Computed values

La₃SnO₆ (R-3)
functional: r2SCAN meta-GGA
elastic constant (C15): 5.1 GPa

Sc₅TiZn₆ (Cmmm)
functional: r2SCAN meta-GGA
elastic constant (C11): 167 GPa
elastic constant (C12): 19.2 GPa
elastic constant (C13): 68.7 GPa
elastic constant (C22): 168 GPa
elastic constant (C23): 69.5 GPa
elastic constant (C33): 116 GPa

Y₆PtTe₃Se₂ (C2/m)
functional: r2SCAN+rVV10
elastic constant (C46): -8.2 GPa

Ag₂BiSbTe₄ (P2/m)
functional: r2SCAN+rVV10
elastic constant (C46): 6.0 GPa

SbOF3 (P-1)
functional: r2SCAN+rVV10
elastic constant (C44): 7.7 GPa
elastic constant (C55): 19.4 GPa
elastic constant (C66): 10.1 GPa
elastic constant (C14): 0.2 GPa
elastic constant (C15): -5.8 GPa
elastic constant (C16): -2.8 GPa

SbF₃ (antimony(III) fluoride) (Pnma)
functional: r2SCAN+rVV10
elastic constant (C44): 13.0 GPa
elastic constant (C55): 15.5 GPa
elastic constant (C66): 12.8 GPa

IrPdSb (P2₁/m)
functional: r2SCAN meta-GGA
elastic constant (C11): 225 GPa
elastic constant (C12): 123 GPa
elastic constant (C13): 130 GPa
elastic constant (C22): 218 GPa
elastic constant (C23): 115 GPa
elastic constant (C33): 243 GPa

NaV2O4 (C2/c)
functional: r2SCAN+U
elastic constant (C46): -28.0 GPa

C12H10Cl2HgN4 (P-1)
functional: r2SCAN+rVV10
elastic constant (C11): 18.6 GPa
elastic constant (C12): 11.4 GPa
elastic constant (C13): 11.1 GPa
elastic constant (C22): 33.4 GPa
elastic constant (C23): 8.8 GPa
elastic constant (C33): 20.5 GPa

BaMg₃Au (P2₁/m)
functional: r2SCAN meta-GGA
elastic constant (C11): 56.3 GPa
elastic constant (C12): 21.1 GPa
elastic constant (C13): 23.2 GPa
elastic constant (C22): 42.3 GPa
elastic constant (C23): 27.7 GPa
elastic constant (C33): 64.9 GPa

Cu₃ScO₆ (Cmmm)
functional: r2SCAN meta-GGA
elastic constant (C11): 351 GPa
elastic constant (C12): 139 GPa
elastic constant (C13): 120 GPa
elastic constant (C22): 375 GPa
elastic constant (C23): 123 GPa
elastic constant (C33): 278 GPa

C6H15BrN2O4 (P21)
functional: r2SCAN+rVV10
elastic constant (C11): 18.2 GPa
elastic constant (C12): 8.8 GPa
elastic constant (C13): 11.1 GPa
elastic constant (C22): 29.4 GPa
elastic constant (C23): 15.8 GPa
elastic constant (C33): 26.3 GPa